First-principles data

r2SCAN meta-GGA run on YSc2N in R-3m finished: bulk modulus B = 77 GPa
r2SCAN meta-GGA run on HfTaNb6 in Amm2 finished: bulk modulus B = 166 GPa
r2SCAN meta-GGA run on RuSeS in P213 finished: bulk modulus B = 164 GPa
HSE06+D3, on the crystal relaxed again in that run on trippkeite CuAs2O4 (remark: relaxed again to a volume 8% smaller than its ground state's) finished: bulk modulus B = 41 GPa